Simulation summary

With DFT (r2SCAN), we obtain for W3CrP8 (space group Cm, #8) a mean W Bader volume of 13.1 Å^3, a mean Cr Bader volume of 9.1 Å^3 and a mean P Bader volume of 15.6 Å^3.

With DFT (r2SCAN), we obtain for Y5Sc4Al4 (space group C2/m, #12) a mean Y Bader volume of 21.1 Å^3, a mean Sc Bader volume of 16.7 Å^3 and a mean Al Bader volume of 39.4 Å^3.

Calculations on CrMn5Fe2 (space group I4/mmm) with DFT (r2SCAN) yield a mean Cr Bader volume of 12.8 Å^3, a mean Mn Bader volume of 13.0 Å^3 and a mean Fe Bader volume of 14.0 Å^3.

Calculations on CsBiF6 (space group R-3) with DFT (r2SCAN) yield a mean Cs Bader volume of 35.4 Å^3, a mean Bi Bader volume of 11.6 Å^3 and a mean F Bader volume of 17.2 Å^3.

Calculations on Sc4Pd2Cu3 (space group C2/m, #12) with DFT (r2SCAN) yield a mean Sc Bader volume of 11.3 Å^3, a mean Pd Bader volume of 24.8 Å^3 and a mean Cu Bader volume of 18.8 Å^3.

With DFT (r2SCAN), we obtain for Sc2Ru5ZnSi2 (space group P4/mbm, #127) a mean Sc Bader volume of 10.3 Å^3, a mean Ru Bader volume of 19.0 Å^3, a mean Zn Bader volume of 12.0 Å^3 and a mean Si Bader volume of 10.2 Å^3.

Calculations on PdSbSe4 (space group C2/m) with r²SCAN+rVV10 yield a mean Pd Bader volume of 15.5 Å^3, a mean Sb Bader volume of 19.0 Å^3 and a mean Se Bader volume of 26.8 Å^3.

Calculations on PbCd2MnCl8 (space group P2/m, #10) with r²SCAN+U+rVV10 yield a mean Pb Bader volume of 23.6 Å^3, a mean Cd Bader volume of 16.2 Å^3, a mean Mn Bader volume of 11.5 Å^3 and a mean Cl Bader volume of 29.6 Å^3.

Calculations on HfWCr (space group Imma, #74) with DFT (r2SCAN) yield a mean Hf Bader volume of 14.3 Å^3, a mean W Bader volume of 21.3 Å^3 and a mean Cr Bader volume of 14.1 Å^3.

With r²SCAN+rVV10, we obtain for Ba2Bi3 (space group Immm, #71) a mean Ba Bader volume of 30.5 Å^3 and a mean Bi Bader volume of 43.9 Å^3.

Calculations on SrGaSbO (space group P63mc, #186) with DFT (r2SCAN) yield a mean Sr Bader volume of 19.6 Å^3, a mean Ga Bader volume of 17.0 Å^3, a mean Sb Bader volume of 39.6 Å^3 and a mean O Bader volume of 18.8 Å^3.

Calculations on BaMg2Pb2 (space group P4/nmm) with DFT (r2SCAN) yield a mean Ba Bader volume of 31.1 Å^3, a mean Mg Bader volume of 9.3 Å^3 and a mean Pb Bader volume of 51.6 Å^3.